DFT results

Formula & Space group & System & Method & Remark & Result \\
\hline
CdMnSe2 & Cm & +1.6% biaxial strain in the (001) plane & r²SCAN & - & effective mass of electrons 0.17 m0 \\
tetragonal Ir$_2$Mg$_2$SrB & P4/mmm & - & r²SCAN & - & average Bader charge of Sr 1.26 e; average Bader charge of Mg 1.30 e; average Bader charge of Ir -1.49 e; average Bader charge of B -0.11 e \\
tetragonal HgBeGeSe$_4$ & I$\bar{4}$ & In$_{Ge}$ center, substitution level 1/5 & HSE & doubtful: it includes the strain energy of another functional's geometry & substitutional energy 0.7 eV \\
Pd2Bi3 & R-3c & - & r²SCAN+rVV10 & - & distance between the nearest palladium and bismuth atoms 2.74 Å \\
orthorhombic SnPd$_5$ & Cmmm & - & r²SCAN & - & mean atomic volume 16 Å3/atom \\
orthorhombic osmium diboride & - & p-type conduction & r²SCAN + SOC & The undoped crystal's own electrons and holes change the coefficient by 10 μV/K or more up to 10²¹ per cm³ at 300 K, up to 10²¹ at 600 K and up to 10²¹ at 900 K, and the second set's often at heavier doping and lower temperature too. Those values, of which some even have their sign reversed, hang on the overlap, and on giving electrons and holes the same relaxation time. r2SCAN can close a real gap. HSE06 gives these bands no gap & Seebeck coefficient S at T = 900 K and doping concentration 1e+18 cm⁻³ -6 uV/K; Seebeck coefficient S at T = 900 K and doping concentration 1e+19 cm⁻³ -6 uV/K; Seebeck coefficient S at T = 900 K and doping concentration 1e+20 cm⁻³ -6 uV/K; Seebeck coefficient S at T = 900 K and doping concentration 1e+21 cm⁻³ -4 uV/K \\
La2Ir2Si2B & C2/m & - & r²SCAN & - & main component V$_{zz}$ of the EFG tensor at La 7.11 ×10²¹ V/m²; EFG asymmetry parameter η at the La site 0.20; magnitude of C$_Q$(La) 35.4 MHz; highest NQR transition frequency for La 7.55 MHz; main component V$_{zz}$ of the EFG tensor at Si 4.43 ×10²¹ V/m²; EFG asymmetry parameter η at the Si site 0.09 \\
KAuF6 & R-3m & electrons & r²SCAN + SOC & - & Seebeck coefficient S at T = 900 K and doping concentration 1e+18 cm⁻³ -875 uV/K; Seebeck coefficient S at T = 900 K and doping concentration 1e+19 cm⁻³ -677 uV/K; Seebeck coefficient S at T = 900 K and doping concentration 1e+20 cm⁻³ -478 uV/K; Seebeck coefficient S at T = 900 K and doping concentration 1e+21 cm⁻³ -278 uV/K \\
ramanite-(Cs) (CsB$_5$O$_6$(OH)$_4$·2H$_2$O) & - & - & r²SCAN+rVV10 & - & bulk modulus K 26 GPa \\
orthorhombic AlAu$_2$U & Pnma & - & r²SCAN & - & magnetic moment per atom 0.0 μB/atom \\
tetragonal AgRhZr$_4$ & P4/mmm & - & r²SCAN & - & reflectance at 450 nm 59 %; reflectance at 550 nm 59 %; reflectance at 633 nm 59 %; reflectance at 650 nm 59 % \\
monoclinic PuMg$_3$Li$_2$O$_6$ & C2/m & - & r²SCAN & - & effective mass of electrons 13.00 m0 \\
orthorhombic Mn$_3$B$_4$ & Immm & - & r²SCAN & without LO-TO splitting & highest Γ-point phonon frequency 884 cm^-1 \\
cubic Ti$_3$Ga$_3$Na$_4$O$_{12}$Cl & P$\bar{4}$3n & - & r²SCAN & - & formation energy -2.5 eV per atom \\
Al3GaP2As2 & Pmm2 & - & HSE & - & calculated band gap E$_g$ 2.1 eV \\
film of cubic SrTe(100) on cubic BP(100), lattice match 2 & - & - & r²SCAN+rVV10 & - & shortest interatomic distance across the interface 2.82 Å \\